Calculations on Cs2B12Br12 in R-3 with r2SCAN+rVV10 yield a m$_e$* in the ab plane of 0.67 m_0 and a conduction-band effective mass along c of 0.53 m_0. Calculations on TiFeLaCaO$_6$ in Pc, No. 7 (calculated at 300 K) with r2SCAN+U yield a phonon frequency at which cumulative κ$_{lat}$ reaches 50% of the total of 62 cm-1 and a phonon frequency at which cumulative κ$_{lat}$ reaches 90% of the total of 259 cm-1. With r2SCAN+rVV10, we obtain for ordered SrSe$_{0.5}$S$_{0.5}$ in P4/nmm, No. 129 a bulk modulus B$_0$ of 50 GPa. Calculations on BaPtP$_2$O$_8$ in C2/m, No. 12 with r2SCAN yield an electron polaron coupling constant α of 4.85, a polaron binding energy for electrons of 230 meV and an effective longitudinal optical phonon frequency of 44 meV.